Computed values

Task: estimate the DFT-r2SCAN result for CaMg4Ga2 (P4_2/mnm, no. 136).
Answer: magnetization M 0.00 μ_B/atom

Task: estimate the r2SCAN+U+rVV10 result for KSrFeBr5 (C2/c, no. 15).
Answer: magnetization M 0.00 μ_B/atom

Task: estimate the DFT-r2SCAN result for Eu2MgH6 (P-3m1).
Answer: magnetization M 1.56 μ_B/atom

Task: estimate the DFT-r2SCAN result for Ba3SrZr2Nb2O12 (R-3).
Answer: magnetization M 0.00 μ_B/atom